Computed values

IrSb (P6$_3$mc, hexagonal) by LDA -> density of states within about 0.2 eV of the Fermi level 0.441 states/eV per atom, mean Fermi velocity 7.282 10⁵ m/s, energy relative to the P63/mmc structure 521.6 meV/atom
YGe (P6$_3$/mmc, hexagonal), started as wurtzite by GGA-PBEsol -> density of states within about 0.2 eV of the Fermi level 1.244 states/eV per atom, mean Fermi velocity 2.716 10⁵ m/s, energy relative to the Cmcm structure 668.6 meV/atom
Hf$_2$ZnC (Cmcm, orthorhombic) by SOGGA -> density of states within about 0.2 eV of the Fermi level 0.407 states/eV per atom
BaTiMnBi$_2$O (Pmmm, orthorhombic) by AM05+U -> density of states within about 0.2 eV of the Fermi level 0.394 states/eV per atom, spin polarisation near the Fermi level 36.51 %, largest spin moment on one atom 4.309 μB
PdAu$_2$Sn$_4$ (R-3m, rhombohedral), +3% uniaxial strain along [0001], other dimensions held by r²SCAN -> density of states within about 0.2 eV of the Fermi level 0.399 states/eV per atom, energy relative to the unstrained cell 6.935 meV/atom, uniaxial stress, positive in tension 3.128 GPa
Ni$_2$MoS$_2$Se$_4$ (P3m1, trigonal), on the lattice of V2MoS2Se4 by HSE -> density of states within about 0.2 eV of the Fermi level 0.362 states/eV per atom
NbRh$_5$ (Cmmm, orthorhombic), +2.4% biaxial strain in the (001) plane, other dimensions held by HSE -> density of states within about 0.2 eV of the Fermi level 0.527 states/eV per atom, energy relative to the unstrained cell 29.98 meV/atom, mean in-plane stress, positive in tension 13.41 GPa
IrNiCu (I4mm, tetragonal), at 10 GPa by GGA-PBEsol -> density of states within about 0.2 eV of the Fermi level 1.246 states/eV per atom, mean Fermi velocity 2.752 10⁵ m/s
Cu$_4$ZnPb (P-1, triclinic) by r²SCAN -> density of states within about 0.2 eV of the Fermi level 0.274 states/eV per atom
BaIrPbO$_6$ (P312, trigonal) by TM -> density of states within about 0.2 eV of the Fermi level 0.353 states/eV per atom, spin polarisation near the Fermi level 60.08 %, largest spin moment on one atom 1.375 μB
B20 NiSi (P2$_1$3, cubic), +2.4% uniaxial strain along [001] by vdW-DF2 -> density of states within about 0.2 eV of the Fermi level 0.385 states/eV per atom, energy relative to the unstrained cell 1.084 meV/atom, uniaxial stress, positive in tension 0.838 GPa
ScMn$_2$Ga$_4$ (I4/mmm, tetragonal) by r²SCAN -> density of states within about 0.2 eV of the Fermi level 0.562 states/eV per atom, spin polarisation near the Fermi level -14.58 %, shear modulus (Hill average) 56.04 GPa, Young's modulus (Hill average) 134.3 GPa, elastic constant C11 170.7 GPa, elastic constant C12 54.13 GPa
ReB2 (R-3m), +0.8% biaxial strain in the (10-10) plane by LDA -> density of states within about 0.2 eV of the Fermi level 0.291 states/eV per atom
Co$_2$GaGe (Fm-3m, cubic), on the lattice of Co2AlGe by BEEF-vdW -> density of states within about 0.2 eV of the Fermi level 0.371 states/eV per atom, mean Fermi velocity 4.983 10⁵ m/s, spin polarisation near the Fermi level 32.46 %, shear modulus (Hill average) 59.18 GPa, Young's modulus (Hill average) 160.5 GPa, elastic constant C11 263.7 GPa
GeTe (P63/mmc) by vdW-DF-cx -> density of states within about 0.2 eV of the Fermi level 0.165 states/eV per atom, mean Fermi velocity 5.976 10⁵ m/s
BaNiPb$_2$ (Cmcm, orthorhombic), +1% uniaxial strain along [100], other dimensions held by HSE03 -> density of states within about 0.2 eV of the Fermi level 0.552 states/eV per atom, energy relative to the unstrained cell 0.633 meV/atom, uniaxial stress, positive in tension 0.677 GPa